When HfCuSn [Pnma] is calculated with GGA-PBEsol, the unit-cell volume is 213.6 Å³ and the number of atoms in the cell is 12.
When V2Nb3Ta2C7 [R3m] is calculated with PET-OMat-S (machine-learned potential), the unit cell volume (hexagonal axes) is 449.8 Å³ and the number of atoms in the cell is 42.
When Heusler InPd2Sc is calculated with GGA-PBEsol, the unit-cell volume is 272.5 Å³ and the number of formula units Z is 4.
We ran GGA-PBEsol on Ag2CuPS4 [#82] and found that its unit cell volume (Z = 2) is 309.8 Å³ and its volume per atom is 19.36 Å³.
When LiNaNb2S6 [#155] is calculated with MACE-MPA-0 (machine-learned potential), the unit cell volume (hexagonal axes) is 624.4 Å³ and the number of formula units Z is 3.
When PrZnSn [P63/mmc] is calculated with r²SCAN, the volume of the conventional unit cell (Z = 4) is 303.2 Å³.
We ran r²SCAN0 on La2Si3O9 [P-1] and found that its volume of the conventional unit cell (28 atoms) is 427.0 Å³.
We ran GGA-PBEsol on Au2GePbSe4 [#82] and found that its unit cell volume is 442.2 Å³ and its number of formula units Z is 2.
When ZrO2 (zirconium oxide) [#152] is calculated with MACE-MPA-0 (machine-learned potential), the unit-cell volume is 232.5 Å³, the number of formula units Z is 3 and the volume per atom is 25.83 Å³.
We ran LDA on CaHfNa2Te4 [#10] and found that its cell volume is 226.2 Å³, its number of atoms in the cell is 8 and its volume per atom is 28.28 Å³.
When K2SiO3 [P21/c] is calculated with HSE (remark: it relaxed far from the starting structure), the cell volume is 1241 Å³ and the number of atoms in the cell is 72.
We ran PET-OMat-S (machine-learned potential) on CTi2V [#194] and found that its unit cell volume is 107.2 Å³ and its number of formula units Z is 2.